Calculated properties

MgCaGe in F-43m by PET-OMAD-S (machine-learned potential) → softest optical mode frequency at q = 0 (negative if unstable) 200.4 cm-1
TiZrAs in I4/mmm, under 15 GPa by r2SCAN → softest optical mode frequency at q = 0 (negative if unstable) 130.6 cm-1
Mn₃Nb₂V in P4/mmm, keeping the TaNb₂Mn₃ lattice by PET-OMat-S (machine-learned potential) → softest optical mode frequency at q = 0 (negative if unstable) 89.44 cm-1
Ti2VMoN2 in Imm2 by PBEsol → softest optical mode frequency at q = 0 (negative if unstable) 157.1 cm-1
Hg₃S₂Se in R3m by MACE-MPA-0 (machine-learned potential) → softest optical mode frequency at q = 0 (negative if unstable) 21.99 cm-1
InAuPd₂ in P4/mmm by optPBE-vdW → softest optical mode frequency at q = 0 (negative if unstable) 88.55 cm-1
Ni₇Fe in Fm-3m by MEAM (force field) → softest optical mode frequency at q = 0 (negative if unstable) 150.2 cm-1
GaIn₃SbAs₃ in Amm2, (100) biaxial strain, ε = +1.2% by PBEsol → softest optical mode frequency at q = 0 (negative if unstable) 41.21 cm-1
Sc₂Y₄C₃ in C2/m by PET-MAD-S 1.6 (machine-learned potential) → softest optical mode frequency at q = 0 (negative if unstable) 126.5 cm-1
Ti in P6/mmm, +2.4% uniaxial strain along [1-100] by spline MEAM (force field) → softest optical mode frequency at q = 0 (negative if unstable) 129.3 cm-1
GaNi₂Mg in P4/mmm by SevenNet-l3i5 (machine-learned potential) → softest optical mode frequency at q = 0 (negative if unstable) 145.0 cm-1
SnPb₂Mg₂S₅ in R3m, under uniaxial strain of -1.2% in the [0001] direction by PBEsol → softest optical mode frequency at q = 0 (negative if unstable) 38.56 cm-1